First-principles data

Q: What does PBEsol give for WRuSi2 (P-6m2)?
A: The unit cell volume (Z = 1) is 56.85 Å³.

Task: estimate the HSE06 result for VO (P63/mmc).
Answer: unit cell volume 39.32 Å³ and number of formula units Z 2

Task: estimate the SevenNet-l3i5 (machine-learned potential) result for ordered Hf0.5Zr0.5O2 (P-4m2).
Answer: unit cell volume (6 atoms) 69.08 Å³

Task: estimate the r²SCAN result for Fe3PdC (Pm-3m).
Answer: unit cell volume 57.84 Å³ and number of formula units Z 1

Q: What does PBEsol give for Fe3PdNi2 (C2/m)?
A: The unit cell volume is 139.8 Å³ and the number of atoms in the cell is 12.

Q: What does r2SCAN+rVV10 give for Y5Ga2Sb2 (Cmce)?
A: The unit cell volume (36 atoms) is 954.7 Å³.

Q: What does MACE-MPA-0 (machine-learned potential) give for Mn6BSi2 (P-62m)?
A: The unit cell volume (Z = 1) is 98.47 Å³.

Q: What does PBEsol give for ScMo5 (C2/m)?
A: The unit cell volume is 190.2 Å³ and the number of formula units Z is 2.

Task: estimate the MACE-MPA-0 (machine-learned potential) result for Ba2IrCuO6 (I4/m).
Answer: unit cell volume (Z = 2) 281.1 Å³

Q: What does LDA give for VPt3Se8 (P2/m)?
A: The unit cell volume is 239.6 Å³, the number of atoms in the cell is 12 and the volume per atom is 19.97 Å³.

Task: estimate the r²SCAN result for Cd6S3Se2Te (C2/m).
Answer: unit cell volume (Z = 2) 539.5 Å³

Task: estimate the r2SCAN+rVV10 result for AlHS (Pnnm).
Answer: unit cell volume 204.2 Å³ and number of atoms in the cell 12

Task: estimate the r²SCAN result for ThZr2N4 (Cmcm).
Answer: unit cell volume 380.8 Å³ and number of atoms in the cell 28

Q: What does HSE06+D3 give for C9H9NO2 (P-1)?
A: The unit cell volume is 376.8 Å³, the number of atoms in the cell is 42 and the volume per atom is 8.971 Å³.

Task: estimate the r²SCAN result for Pd4ZnAl3 (R3).
Answer: unit cell volume (hexagonal axes) 345.4 Å³ and number of formula units Z 3

Task: estimate the r2SCAN+rVV10 result for TlScSe4 (P4/nbm).
Answer: unit cell volume (Z = 2) 296.8 Å³

Task: estimate the PBEsol result for SnS2 (Fd-3m).
Answer: unit cell volume 1110 Å³ and number of formula units Z 16

Q: What does HSE06 give for Sr7NiTi6Ir2O24 (P1)?
A: The unit cell volume (40 atoms) is 474.8 Å³ and the volume per atom is 11.87 Å³.

Q: What does optB88-vdW give for 1T-TiSe2 (P-3m1)?
A: The unit cell volume (Z = 1) is 67.36 Å³.

Q: What does BLYP give for Fe2SiO4 (Pnma)?
A: The unit cell volume (Z = 4) is 319.8 Å³.

Q: What does r²SCAN give for Sr3LaCd4 (P4/mmm)?
A: The unit cell volume (Z = 1) is 258.0 Å³.

Task: estimate the HSE06 result for LuScF6 (Fm-3m).
Answer: unit cell volume (32 atoms) 575.0 Å³

Task: estimate the SevenNet-l3i5 (machine-learned potential) result for Al3Ga2N3Sb2 (R3m).
Answer: unit cell volume (hexagonal axes, 30 atoms) 508.7 Å³ and volume per atom 16.96 Å³

Q: What does r²SCAN give for Ga2AlB2As5 (Cm)?
A: The unit cell volume is 377.3 Å³ and the number of formula units Z is 2.